DFT results

Q: What does r²SCAN give for a Ba_Hf-Zr_Hf pair in baddeleyite-type HfO2?
A: The E_rel (lowest found at r = 4.54 Å, q = -2, zero at the nearest pair) is 0.04 eV.

Q: What does r²SCAN give for a S_P-Si_In pair in ZB InP?
A: The E_rel (lowest found at r = 4.9 Å, q = +2, zero at the nearest pair) is -0.42 eV.

Task: estimate the r²SCAN result for a N_O-Y_La pair in hexagonal La2O3.
Answer: E_rel (lowest found at r = 4.79 Å, q = -1, zero at the nearest pair) 0.01 eV and E_rel (lowest found at r = 5.15 Å, q = -1, zero at the nearest pair) -0.02 eV

Q: What does r²SCAN give for an As_Ga-B_Ga pair in zinc-blende GaAs (F-43m, cubic)?
A: The E_rel (lowest found at r = 5.67 Å, q = +2, zero at the nearest pair) is -0.02 eV.

Q: What does r²SCAN give for F on O's site next to Ti on Zr's site in monoclinic ZrO2 (P21/c)?
A: The E_rel (lowest found at r = 3.61 Å, q = +1, zero at the nearest pair) is 0.09 eV, the E_rel (lowest found at r = 3.75 Å, q = +1, zero at the nearest pair) is 0.14 eV, the E_rel (lowest found at r = 3.96 Å, q = +1, zero at the nearest pair) is 0.14 eV, the E_rel (lowest found at r = 4.31 Å, q = +1, zero at the nearest pair) is 0.08 eV, the E_rel (lowest found at r = 4.57 Å, q = +1, zero at the nearest pair) is 0.10 eV and the E_rel (lowest found at r = 4.81 Å, q = +1, zero at the nearest pair) is 0.13 eV.

Task: estimate the r²SCAN result for a Sn_In-Sn_In pair in CuAu-I ordered GaInAs2 (long-range-ordered alloy) (remark: Sn_In–Sn_In(+2) can rearrange into a lower defect).
Answer: E_rel (lowest found at r = 5.87 Å, q = +2, zero at the nearest pair) -0.07 eV and E_rel (lowest found at r = 5.92 Å, q = +2, zero at the nearest pair) -0.07 eV

Task: estimate the r²SCAN result for a F_O-Ge_In pair in bixbyite In2O3.
Answer: E_rel (lowest found at r = 4.78 Å, q = +2, zero at the nearest pair) 0.32 eV and E_rel (lowest found at r = 4.98 Å, q = +2, zero at the nearest pair) 0.21 eV

Task: estimate the r²SCAN result for a Cd_Ga-Te_P pair in 3C-GaP.
Answer: E_rel (lowest found at r = 4.52 Å, q = 0, zero at the nearest pair) 0.18 eV